Computed values

NaCl-type ErP by HSE -> thermoelectric power of the undoped crystal at 300 K -6 uV/K, thermoelectric power of the undoped crystal at 600 K -11 uV/K, thermoelectric power of the undoped crystal at 900 K -14 uV/K
Ca₂Au₃Ga₄Ge (P-4m2, No. 115) by r²SCAN -> DOS at EF with SOC 0.36 per eV per atom
MgCdSn₂As₄ (I-4, No. 82) by r²SCAN -> hole Fröhlich mass 0.31 m_e, electron effective mass in the Fröhlich model 0.051 m_e
Cs₄HfO₄ (P2₁/c, No. 14) by TASK -> theoretical Eg 5.5 eV
Fe2NiRh (Cmmm) by r2SCAN with spin–orbit coupling -> orbital contribution to the Ni magnetic moment with spins oriented along the a axis 0.050 μ_B, m_orb(Ni) for M ∥ c 0.045 μ_B
Pt7Zn12 (Pbam), (100) surface, ending in half a plane of Zn over Zn, Zn, 3 Zn, 2 Pt, 3 Pt, 2 Pt, 3 Zn, Zn, Zn and 2 Zn by r²SCAN -> electron work function 4.3 eV
K₂Na₄BiAs (Pmm2, No. 25) by PET-MAD-S 1.6 (machine-learned potential) -> heat of formation -0.5 eV/atom
film of NdHg(110) on Cu₂GeS₃(010) by r2SCAN+rVV10 -> closest atomic contact across the interface 2.84 Å, interfacial dipole energy -1.33 eV
ordered Cs₀.₇₅Li₀.₂₅I (Cmcm, No. 63) by r2SCAN+rVV10 -> energy above hull (E_hull) 39 meV/atom, cohesive energy of the solid 2.88 eV/atom, density 3.86 g cm⁻³, formation energy with SOC -1.641 eV/atom
TaRuAs (F-43m, No. 216), +1.5% biaxial strain in the (111) plane by PET-OMat-S (machine-learned potential) -> E_strain 6.206 meV/atom, mean in-plane normal stress in the tension-positive convention 3.619 GPa
K2CeAcSe4 (P2/m) by HSE -> theoretical Eg 3.1 eV
ScMoB₃ (Cmcm, No. 63) by r²SCAN (remark: metallic, and in good metals electrons carry most of the heat) -> ratio of bulk to shear moduli (K/G) 1.12, longitudinal speed of sound 9.73 km s⁻¹, vt 6.22 km s⁻¹, average acoustic velocity 6.83 km s⁻¹, ΘD 946 K, lower limit of lattice thermal conductivity 2.7 W m-1 K-1
Rb₆Er₈O₁₂(O₂)₃ (P-1, No. 2) by r2SCAN0 (remark: 4f levels left out) -> theoretical minimum vertical gap between the valence and conduction bands 4.35 eV
Ti₂VC₃ (Immm, No. 71) by r²SCAN -> R(450 nm) 54 %, R(550 nm) 48 %, R(633 nm) 47 %, R(650 nm) 46 %
Sm3SbO3 (C2/m), at 600 K by r²SCAN -> intragrain lattice thermal conductivity along a for a grain size of 100 nm 1.0 W m-1 K-1, intragrain lattice thermal conductivity along b for a grain size of 100 nm 1.7 W m-1 K-1, intragranular κ_lat along the c axis (grain size 100 nm) 0.95 W m-1 K-1
FrRbSO₄ (P3m1, No. 156) by r²SCAN -> hole effective mass in the ab plane 11 m_e, effective mass of holes in the c direction 4.7 m_e
LiZrIrSn (F-43m, No. 216) by r²SCAN -> volume per atom 17 Å^3/atom
PdIn₃ (I-4, No. 82) by r²SCAN -> density 8.66 g cm⁻³, cohesive energy of the solid 3.14 eV/atom, electronic DOS g(EF) 0.40 per eV per atom
Ti2Fe5SiB2 (P4/mbm) by r²SCAN -> Ti 3d electron count per atom (filled states) 2.9, band center ε_3d − EF of occupied Ti states -2.24 eV, Fe 3d electron count per atom (filled states) 7.0, band center ε_3d − EF of occupied Fe states -2.03 eV, Si 3p electron count per atom (filled states) 3.0, band center ε_3p − EF of occupied Si states -4.37 eV
CuInSiSe4 (I-4) by r2SCAN+rVV10 -> volume per atom 25 Å^3/atom
TmFe2Si2 (I4/mmm) by r²SCAN -> electric field gradient (EFG) Vzz at iron nuclei -0.76 ×10²¹ V/m², (Vxx − Vyy)/Vzz at the Fe site 0.00, electric field gradient (EFG) Vzz at silicon nuclei 1.17 ×10²¹ V/m², (Vxx − Vyy)/Vzz at the Si site 0.00
BaIrZn₃ (Pm-3m, No. 221) by r²SCAN -> real part of the dielectric function at 633 nm 6.5, optical dielectric constant (imaginary part, 633 nm) 3.8
GeAsSe (Pnna, No. 52) by r2SCAN+rVV10 and r2SCAN -> position of the strongest Raman peak 193 cm-1, area percentage of the strongest Raman peak 54, scattering efficiency of the strongest Raman line 14000 ×10⁻⁹ per cm per sr, Raman scattering efficiency integrated over the whole spectrum 26000 ×10⁻⁹ per cm per sr, isotropic average of the electronic dielectric tensor 8.71
SrRhSb₂ (Cmcm, No. 63) by r2SCAN+rVV10 -> unscreened plasma frequency 3.66 eV, root-mean-square Fermi velocity 5.04 ×10⁵ m/s, ρ·λ 20.6 ×10⁻¹⁶ Ω m², lowest free-carrier plasma energy 2.40 eV, maximum plasma energy ħω_p 4.52 eV, best-axis ρλ 15.4 ×10⁻¹⁶ Ω m²
HfNbAs (Pnma), (001) surface by r²SCAN -> electron work function 4.2 eV
KSbSe₂ (C2/c, No. 15), temperature: 600, bands: hse06, doping: 21 by r2SCAN's bands fitted to HSE06's (with spin-orbit coupling) -> Eg used (HSE06+SOC, < 0 for band overlap) 1.84 eV
Ba₂OTe (Cmcm, No. 63) by r2SCAN+rVV10 (remark: without LO-TO splitting) -> top zone-centre optical mode 349 cm-1
Sn(NO₃)₄ (P2₁/c, No. 14) by r2SCAN+rVV10 -> compression modulus 14 GPa
monoclinic ZrO2 (P21/c), Mg on Zr's site next to Mg on Zr's site by HSE (remark: the host may rearrange around Mg_Zr–Mg_Zr(-1)) -> (-2/-1) double acceptor level above the valence band 1.65 eV, (-2/-1) double acceptor level below the conduction band 3.56 eV
Co₃Pt (Cmmm, No. 65) by r²SCAN -> Co-site μ_spin magnitude (incl. SOC) 2.07 μ_B, Pt-site μ_spin magnitude (incl. SOC) 0.35 μ_B, total spin magnetic moment with spin-orbit coupling 6.21 μB per formula unit
Mg₄Pd₅Ga (P4/mmm, No. 123) by r²SCAN -> second-order elastic constant C11 126 GPa, second-order elastic constant C12 105 GPa, second-order elastic constant C13 106 GPa, second-order elastic constant C33 120 GPa, second-order elastic constant C44 66.8 GPa, second-order elastic constant C66 60.6 GPa
β-Ga₂O₃, Sn-on-Ga substitution (SnGa), site 4i at 0.34 0 0.19, in the growth that favours it most by r2SCAN with HSE06 band edges -> formation energy for EF in the middle of the band gap -0.75 eV